r2SCAN predicts that Al$_2$TaO$_5$ (space group P1, #1) has a unit cell volume (Z = 6) of 460.8 Å³.
PBEsol predicts that Ca$_4$Ag$_3$AuP$_4$ (space group Imm2, #44) has a unit cell volume of 484.6 Å³ and a number of formula units Z of 2.
AM05 predicts that HgCdSSe (space group P6$_3$mc, #186) has a unit cell volume of 217.1 Å³ and a number of atoms in the cell of 8.
r2SCAN predicts that BaBiCuF7 (space group Pna21) has a unit cell volume of 571.6 Å³, a number of atoms in the cell of 40 and a volume per atom of 14.29 Å³.